Within r²SCAN+rVV10, triclinic C<sub>17</sub>H<sub>13</sub>AgClN<sub>3</sub>O<sub>4</sub>S (P-1, No. 2) is found to have a unit cell volume (80 atoms) of 802.4 Å³.
Within DFT-PBE, monoclinic ordered Mg<sub>0.375</sub>Cd<sub>0.125</sub>Zn<sub>0.5</sub>O (Pm, No. 6) is found to have a unit cell volume (16 atoms) of 205.0 Å³.
Within PET-OMAD-S (machine-learned potential), rock-salt GaN (Fm-3m) is found to have a unit cell volume (Z = 4) of 75.28 Å³.
Within SCAN, InAlPAs (Pmn21) is found to have a unit cell volume of 192.3 Å³ and a number of formula units Z of 2.
Within PET-OMAD-S+D3(BJ) (machine-learned potential), double perovskite Cs<sub>2</sub>NaYF<sub>6</sub> is found to have a unit cell volume of 705.2 Å³ and a number of atoms in the cell of 40.
Sr3NbFe2Se9 (P-3m1) was studied in DFT (r2SCAN) (remark: doubtful), where its unit cell volume (15 atoms) equals 374.0 Å³.
Within DFT-PBE, tetragonal KNbO<sub>3</sub> is found to have a unit cell volume (5 atoms) of 67.14 Å³.
Within WC, tetragonal Ti2 Zn1 Zr3 (P4/mmm, No. 123) is found to have a unit cell volume of 114.6 Å³, a number of formula units Z of 1 and a volume per atom of 19.09 Å³.